Simulation summary

* ZrS2 (space group R-3m): r2SCAN+rVV10 average frequency weighted by the Zr partial VDOS 153 1/cm, average frequency weighted by the S partial VDOS 250 1/cm
* BiPtSbO6 (space group P-31c): r²SCAN G 65.0 GPa, modulus of elasticity in tension 171 GPa, Poisson's ratio 0.32, ρ 8.59 g/cc, bulk modulus of elasticity 147 GPa, Ranganathan–Ostoja-Starzewski anisotropy index 0.50
* BiNdSr₂O₆ (space group #14), at 300 K: r²SCAN cutoff frequency for 50% of the phonon heat transport in 100 nm grains 59 1/cm, cutoff frequency for 90% of the phonon heat transport in 100 nm grains 221 1/cm
* MnSc3Se6 (space group R3): HSE theoretical band-gap energy 0.00 eV
* RuNb₇ (space group #229), +4.5% uniaxial strain along [001]: MACE-MPA-0 (machine-learned potential) volume 17.8 Å^3/atom
* Sn2MgO3 (space group Pmn21): r2SCAN+D3(BJ) harmonic mean of the directional hole effective masses 0.488 mₑ
* ZrSi₃C₄ (space group #115): GGA-PBEsol wavenumber of the lowest-lying optical phonon at the Brillouin zone centre (negative if imaginary) 125.2 1/cm
* Lu4Zr3O12 (space group P-1), Sc substituting for Zr (site 2 of 2), 1 in 6: r²SCAN net spin magnetic moment per cell 1 Bohr magnetons, largest atomic spin magnetic moment 0.188 Bohr magnetons
* NpBiNa₂Se₄ (space group #10): r2SCAN+rVV10 valence-band separation Ev1 − Ev2 within the VBM spin channel 0.08 eV
* NiZrGe (space group #129): rSCAN volume 15.8 Å^3/atom
* CuGe₂As₃ (space group #9): r²SCAN ρ 5.46 g/cc, energy relative to the most stable decomposition products -16 meV atom⁻¹, E_coh per atom 3.43 eV per atom, density of states at the Fermi level 0.03 per eV per atom
* HgRh2Se4 (space group Fd-3m), Hg vacancy: r2SCAN with HSE06 band edges (remark: further charges may be stable) ZPL position for hole capture by a center of charge -2 0.60 eV, reorganization energy for hole capture by the q = -2 defect 0.05 eV, emission maximum assuming radiative hole capture by a center of charge -2 0.55 eV, emission FWHM at 300 K for hole capture in charge state -2 0.12 eV
* chalcopyrite GaCuSe₂, at 600 K: r²SCAN median mean free path (MFP) of heat-conducting phonons 110 nm, median group velocity vg of the heat carriers 2.5 km s⁻¹, median τ of heat-carrying phonons 49 ps
* ZnAgAsO₄ (space group #82), arsenic-on-zinc antisite (AsZn), in equilibrium with the phases into which the crystal would decompose: r2SCAN with HSE06 band edges (remark: further charges may be stable) E_form (EF at midgap) 1.79 eV
* Al₂GaSb₃ (space group #9), at 300 K: r2SCAN+rVV10 median mean free path (MFP) of heat-conducting phonons 1200 nm, median group velocity vg of the heat carriers 2.5 km s⁻¹, median τ of heat-carrying phonons 490 ps
* ordered In₀.₅Ga₀.₅N (space group #156), -3% uniaxial strain along [0001], other dimensions held: r²SCAN wavenumber of the lowest-lying optical phonon at the Brillouin zone centre (negative if imaginary) 106.7 1/cm
* Ama2 Sr₂GeSe₄(100) on Fd3̄m Si(110): r2SCAN+rVV10 with HSE06 band edges valence band offset ΔEv (positive if lower in Si) -1.60 eV, conduction band offset ΔEc (positive if lower in Si) -0.0786 eV
* Cu₅Pt₄Ge (space group #2): r²SCAN elastic tensor component C11 297 GPa, elastic tensor component C12 147 GPa, elastic tensor component C13 157 GPa, elastic tensor component C22 283 GPa, elastic tensor component C23 161 GPa, elastic tensor component C33 308 GPa
* alpha-Ti₂Se: r²SCAN vibrational free energy at 50 K 39 meV atom⁻¹, vibrational free energy at 100 K 38 meV atom⁻¹, vibrational free energy at 200 K 24 meV atom⁻¹, vibrational free energy at 298 K 1 meV atom⁻¹, vibrational free energy at 600 K -111 meV atom⁻¹, vibrational free energy at 1000 K -319 meV atom⁻¹
* C₂H₂BrN₃Zn (space group #14), holes: r2SCAN+SOC (remark: The holes are so heavy that they may hop rather than move in bands, which the calculation assumes) Seebeck coefficient (1e+18 cm⁻³ doping, 600 K) 799 uV/K, Seebeck coefficient (1e+19 cm⁻³ doping, 600 K) 600 uV/K, Seebeck coefficient (1e+20 cm⁻³ doping, 600 K) 402 uV/K, Seebeck coefficient (1e+21 cm⁻³ doping, 600 K) 201 uV/K
* CuInGeS4 (space group I-4), +2% biaxial strain in the (100) plane: GGA-PBEsol wavenumber of the lowest-lying optical phonon at the Brillouin zone centre (negative if imaginary) 80.68 1/cm
* SbAuF6 (space group Fm-3m): SevenNet-l3i5 (machine-learned potential) bulk modulus 23 GPa
* NbRhO₄ (space group #109): r²SCAN static k value 40.3
* BiBa₃As₄ (space group #71), +0.75% uniaxial strain along [001]: r²SCAN cell length a 4.867 Å, unit-cell edge length b 6.465 Å, unit-cell edge length c 17.28 Å, ρ 5.622 g/cc, average distance from each atom to its closest neighbor 2.868 Å, minimum first-shell distance around As 2.447 Å
* BiTlS₂ (space group #166), holes: r2SCAN+SOC (remark: The undoped crystal's own electrons and holes change the coefficient by 10 μV/K or more up to 10¹⁸ per cm³ at 300 K, up to 10¹⁹ at 600 K and up to 10¹⁹ at 900 K, and the second set's often at heavier doping and lower temperature too. Those values, of which some even have their sign reversed, hang on the gap, and on giving electrons and holes the same relaxation time. r2SCAN usually makes a gap too narrow. HSE06 gives these bands a gap of 0.27 eV) largest ratio of power factor to scattering time at 300 K 12 ×10¹⁰ W/(m K² s), largest ratio of power factor to scattering time at 600 K 46 ×10¹⁰ W/(m K² s), largest ratio of power factor to scattering time at 900 K 85 ×10¹⁰ W/(m K² s)
* Y3Pt2Zn4 (space group C2/m): r²SCAN reflectance at 450 nm 43 %, reflectance at 550 nm 62 %, reflectance at 633 nm 67 %, reflectance at 650 nm 67 %
* ZnAu₂Pd₆ (space group #12): r²SCAN volume 15.3 Å^3/atom
* BaSrCa2Zn (space group P4/mmm): r²SCAN absorption cross section per particle volume (C_abs/V) for a small sphere immersed in water, 400 to 700 nm 54 μm²/μm³, absorption cross section per particle volume (C_abs/V) for a small sphere immersed in water, 700 to 1350 nm 8.9 μm²/μm³
* C₈H₁₀N₁₆O₅ (space group #15): r2SCAN+rVV10 splitting of the top two valence bands 0.00 eV
* Mo₂ScB₂ (space group #127): r²SCAN mean Bader atomic volume of scandium 9.2 Å³, mean Bader atomic volume of molybdenum 15.1 Å³, mean Bader atomic volume of boron 10.0 Å³
* Al₂Zn₂Ba(101) surface (space group #139), Zn-terminated, with Al beneath: r²SCAN surface energy σ 0.90 J/m²
* L10 FePd (space group P4/mmm), face: (0 0 1): a learned potential, on slabs that it relaxed and DFT didn't area-weighted surface energy of the Wulff shape (MLIP-relaxed slabs, no DFT relaxation) 2.19 J/m², relative area of the predominant {hkl} family on the equilibrium crystal shape (ECS), from MLIP-optimized slabs without DFT reoptimization 42 %, Wulff shape flatness (MLIP-relaxed slabs, no DFT relaxation) 1, equilibrium crystal shape (ECS) elongation from MLFF-relaxed slabs without DFT relaxation 1.026, Wulff shape sphericity (MLIP-relaxed slabs, no DFT relaxation) 0.97, {001} contribution to the surface area of the equilibrium crystal shape (ECS), from slabs optimized with an ML potential rather than DFT 3 %